Simulation summary

crystal & symmetry & theory & remark & result \\
\hline
Ti3Al2O & P4132 & DFT-r2SCAN & - & total magnetic moment per formula unit 0.00 μB \\
trigonal Cs$_{3}$Hg$_{2}$MnCl$_{9}$ & P$\bar{3}$m1 & r2SCAN+rVV10 & - & magnetic moment 0.00 μB per formula unit \\
tetragonal RuNi$_{6}$Cu & P4/mmm & HSE12 & doubtful: it relaxed to a cell whose proportions differ from the given one's by over 8% & total magnetic moment 8.31 μB per formula unit \\
monoclinic La$_{3}$HfN$_{4}$ & P2/c & DFT-r2SCAN & - & magnetic moment 0.00 μB/formula unit \\